Computed values

r2SCAN+D3(BJ) run on trigonal Al1 As1 S1 Si1 in #156, freestanding sheet, 2-layer-thick film finished: energy of cleavage = 0.30 J/m^2
r2SCAN run on tetragonal Mo1 Pd4 Pt4 in #139 finished: average volume per atom = 15.1 A^3/atom
HSE06 run on monoclinic C4H14Cl2N2OV in #15 finished: calculated minimum direct energy gap = 4.36 eV
r2SCAN0 run on 1T-ZrS2 in #164, based on the r²SCAN-rVV10 crystal structure finished: calculated minimum direct energy gap = 3.30 eV
r2SCAN with HSE06 band edges run on delafossite AgInO2 in #166, substitutional tin on the indium site, atomic chemical potentials pinned by the products of host decomposition (remark: further charges may be stable) finished: formation energy E_f of the defect with charge +1 for a Fermi level at the top of the valence band = -0.86 eV, formation energy E_f of the defect with charge 0 for a Fermi level at the top of the valence band = 0.69 eV
r2SCAN+rVV10 run on cubic Br7 Cs1 Cu4 Pb1 in #216 finished: average volume per atom = 28.9 A^3/atom
SOGGA11 run on tetragonal Ag1 Cu2 Mn1 Se4 in #121 finished: average DOS within approximately ±0.4 eV of the Fermi level = 0.690 states/eV per atom, spin polarization near the Fermi level = 28.11 %, largest atomic spin magnetic moment = 3.134 μ_B
optPBE-vdW run on tetragonal Hf1 In1 Pt9 Ti1 in #139, at p = 4 GPa finished: calculated energy band gap = 0.00 eV
r2SCAN+rVV10 run on orthorhombic Ca1 Mn1 Se3 Sr1 in #63 (remark: without LO-TO splitting) finished: maximum zone-center phonon frequency (no LO-TO splitting) = 257 1/cm
r2SCAN run on orthorhombic Cd4 O1 S3 in #31, T = 300 K finished: κ_lat (a axis) = 5.2 W m-1 K-1, κ_lat (b axis) = 4.7 W m-1 K-1, κ_L along c = 5.9 W m-1 K-1
r2SCAN run on CaNbF6 in C2/m finished: hull distance = 28 meV atom⁻¹, cohesive energy E_c = 5.35 eV per atom, density ρ = 2.72 g/cm³
r2SCAN run on monoclinic Fe1 Nb2 Si2 in #12 finished: average Bader volume per Nb atom = 14.5 Å3, average Bader volume per Fe atom = 12.4 Å3, average Bader volume per Si atom = 15.0 Å3
r2SCAN+rVV10 run on Na2GaPuBr6 in R3 finished: energy offset ΔE to the next same-spin valence band = 0.12 eV, absolute energy difference between the majority- and minority-spin VBMs = 0.64 eV
r2SCAN with HSE06 band edges run on columbite TiO2, substitutional samarium on the titanium site finished: unpaired electron count excluding 4f shells at charge +1 = 0.00, unpaired electron count excluding 4f shells at charge 0 = 1, unpaired electron count excluding 4f shells at charge -1 = 0.00
r2SCAN with HSE06 band edges run on orthorhombic Ag1 Na3 O2 in #72, substitutional carbon on the oxygen site, Δμ at the growth limit of lowest defect ΔH_f finished: ΔH_f (E_F = E_VBM + E_g/2) = 9.06 eV
r2SCAN+U run on orthorhombic Al1 Fe2 O7 Sr2 Y1 in #46 finished: density ρ = 4.91 g/cm³
r2SCAN run on orthorhombic Al1 Mg2 N4 Ta1 in #31 finished: ⟨q_Bader⟩(Mg) = 1.70 e, ⟨q_Bader⟩(Al) = 2.48 e, ⟨q_Bader⟩(Ta) = 2.49 e, ⟨q_Bader⟩(N) = -2.10 e
r2SCAN run on chalcopyrite BeGeN2 finished: ΔH_f = -0.76 eV per atom
r2SCAN shifted to the HSE06 gap run on tetragonal Cs2 Cu1 H5 in #107 finished: static refractive index n(0) = 1.73, high-frequency dielectric constant = 3.00, RI at 589 nm = 1.82, double refraction at long wavelengths = 0.018, birefringence at 589 nm = 0.035, absorption threshold for vertical transitions at α = 1 μm⁻¹ = 2.36 eV
PET-OMat-S (machine-learned potential) run on cubic Co1 Fe1 Hf1 In1 in #216 finished: arithmetic mean of the Voigt and Reuss shear moduli = 89.54 GPa, isotropic Young's modulus in the Voigt–Reuss–Hill (VRH) scheme = 224.8 GPa, second-order elastic constant C11 = 263.6 GPa, second-order elastic constant C12 = 97.51 GPa, second-order elastic constant C44 = 94.14 GPa, ν_H = 0.255
r2SCAN run on monoclinic Ba3 Pt1 Sn3 in #12 finished: average volume per atom = 34.5 A^3/atom
r2SCAN shifted to the HSE06 gap + spin-orbit coupling run on tetragonal Br2 I1 Pb1 Rb1 in #127 finished: static refractive index n(0) = 2.23, high-frequency dielectric constant = 4.99, RI at 589 nm = 2.54, double refraction at long wavelengths = 0.364, birefringence at 589 nm = 0.743, absorption threshold for vertical transitions at α = 1 μm⁻¹ = 1.38 eV
PBEsol run on GaIn4P2As3 in Imm2 finished: lowest ω_opt(Γ) (< 0 if imaginary) = 43.01 1/cm
r2SCAN run on orthorhombic C1 Hf2 N2 Sc1 in #51 finished: calculated energy band gap = 0.00 eV
r2SCAN run on tetragonal Ge1 O4 Zn2 in #91, T = 600 K finished: ω at 50% κ_ph accumulation = 57 1/cm, ω at 90% κ_ph accumulation = 106 1/cm
r2SCAN run on Heusler ScCo2Sn, biaxially strained by +3% in the (001) plane finished: lowest ω_opt(Γ) (< 0 if imaginary) = 160.3 1/cm
r2SCAN run on rhombohedral Cd4 S1 Se1 Te2 in #160 finished: direction-averaged hole mass m_h (harmonic mean) = 0.236 mₑ
SevenNet-0 (machine-learned potential) run on rhombohedral Cd1 P2 Rb4 in #166 finished: arithmetic mean of the Voigt and Reuss shear moduli = 6.24 GPa, isotropic Young's modulus in the Voigt–Reuss–Hill (VRH) scheme = 16.17 GPa, second-order elastic constant C11 = 20.71 GPa, second-order elastic constant C12 = 8.31 GPa, second-order elastic constant C13 = 8.93 GPa, second-order elastic constant C33 = 26.01 GPa
r2SCAN+U run on rhombohedral Fe1 H1 O2 in #160 finished: ΔH_f = -1.44 eV per atom; vs lab value: Fe1 H1 O2 (α, goethite, Pnma): formation enthalpy = -133.6 kcal/mol
r2SCAN run on K2Sn2O3 in I213, (211) surface, ending in KSn (out of KSnO) over 2 O, from the bulk band edges finished: surface ionisation energy = 3.40 eV
r2SCAN run on monoclinic Au1 Cu2 Mg8 in #12 finished: reflectivity at 450 nm = 79 %, reflectivity at 550 nm = 80 %, reflectivity at 633 nm = 83 %, reflectivity at 650 nm = 82 %
revPBE+D3 run on layered perovskite Sr2RuO4 finished: ΔH_f = -2.09 eV per atom